First-principles data

We ran r²SCAN+rVV10 on I4/mmm In(101) on P-6m2 NbN(10-12), fit 3 and found that its work of interfacial separation is 2.55 J/m², its shortest film–substrate distance is 2.88 Å and its work function of In minus that of NbN is -0.112 eV.
When bilayer NbOsSe4 is calculated with r²SCAN+rVV10 (remark: this method failed a lab check: work of separation), the interlayer separation energy is 0.363 J/m².
When P4mm PbTiO3(100) on R-3m RbLuSe2(11-20) is calculated with r²SCAN+rVV10, the work of interfacial separation is 0.93 J/m², the shortest film–substrate distance is 2.12 Å and the dipole-induced potential shift at the interface is -0.22 eV.
We ran r²SCAN+rVV10 on Na2S(111) deposited on Ge(110), fit 2 and found that its work of interfacial separation is 0.272 J/m², its shortest film–substrate distance is 2.90 Å and its dipole-induced potential shift at the interface is -1.13 eV.
We ran r²SCAN+rVV10 on Pnma ScAlO3(001) on Fm-3m Cs2SnCl6(110) and found that its work of interfacial separation is 0.383 J/m², its shortest film–substrate distance is 2.68 Å and its dipole-induced potential shift at the interface is 0.541 eV.
When the Ga2O3(11−20) (corundum structure)–Mo(110) interface is calculated with r²SCAN+rVV10 (remark: this method failed a lab check: a work of adhesion's change between two substrates), the work of separation (WoS) is 2.62 J/m², the W_ad (capped at 2γ_metal) is 2.62 J/m² and the contact angle (CA) is 103 degrees.
When Pm-3m SrTiO3(100) on F-43m ZnTe(100) is calculated with r²SCAN+rVV10, the work of interfacial separation is 0.764 J/m², the shortest film–substrate distance is 1.93 Å and the dipole-induced potential shift at the interface is -2.71 eV.
We ran r²SCAN+rVV10 on Al(100) deposited on SrHfO3(010) (remark: this method failed a lab check: work of separation) and found that its work of interfacial separation is 1.29 J/m².
When F-43m CdSe(110) on Fm-3m CdF2(110) is calculated with r²SCAN+rVV10, the work of interfacial separation is 0.57 J/m², the shortest film–substrate distance is 2.20 Å and the dipole-induced potential shift at the interface is 0.82 eV.
When InSb(110) deposited on HoNiSb(110) is calculated with r²SCAN+rVV10, the work of interfacial separation is 1.81 J/m², the shortest film–substrate distance is 2.62 Å and the dipole-induced potential shift at the interface is 0.28 eV.
We ran r²SCAN+rVV10 on Sr3BiN(110) deposited on PtS(101) and found that its work of interfacial separation is 1.35 J/m², its shortest film–substrate distance is 2.91 Å and its dipole-induced potential shift at the interface is -3.27 eV.
We ran r²SCAN+rVV10 on Fm-3m PbF2(110) on P21/c Ca3WO6(10-1) and found that its work of interfacial separation is 1.51 J/m², its shortest film–substrate distance is 2.23 Å and its dipole-induced potential shift at the interface is -1.04 eV.